Simulation summary

With r²SCAN+D3(BJ)-ATM, we obtain for a Cd_{In} center in LaScIn (No. 129) (1 out of 8) a density of states within about 0.4 eV of the Fermi energy of 1.122 states/eV per atom. With optB86b-vdW, we obtain for Ba2AuCuAs2 (No. 38) a density of states within about 0.4 eV of the Fermi energy of 0.189 states/eV per atom. With HISS, we obtain for a Zr_{La} center in LaAg3Zn2 (No. 194) (1 out of 6) a density of states within about 0.4 eV of the Fermi energy of 0.387 states/eV per atom. Calculations on Nb2W4C3N3 (No. 156) with TM yield a density of states within about 0.4 eV of the Fermi energy of 0.273 states/eV per atom. Calculations on Sc2Au2CdCu (No. 139) with r²SCAN+SOC yield a density of states within about 0.4 eV of the Fermi energy of 0.295 states/eV per atom. With vdW-DF, we obtain for a Cd_{Si} center in FeB-type titanium monosilicide (No. 62) (1 out of 16) a density of states within about 0.4 eV of the Fermi energy of 0.492 states/eV per atom. Calculations on BaSrPbGe (No. 5) with DFT-HSE06 yield a density of states within about 0.4 eV of the Fermi energy of 0.313 states/eV per atom. With HISS, we obtain for MnCu4ZnInGa (No. 99) (superlattice, 2/2 stacking) a density of states within about 0.4 eV of the Fermi energy of 0.199 states/eV per atom, a spin polarization ratio near the Fermi energy of -5.71 % and a maximum local spin moment of 4.408 μ_B.